We ran r2SCAN+rVV10 on glassy Hf0.71Al0.29O1.59N0.177 (remark: a learned potential made the glass) and found that its Cahill-Pohl minimum thermal conductivity at 300 K is 1.0 W/(m K), its Cahill-Pohl minimum thermal conductivity at high temperature is 1.2 W/(m K), its longitudinal speed of sound is 5.34 km/s and its transverse speed of sound is 2.78 km/s.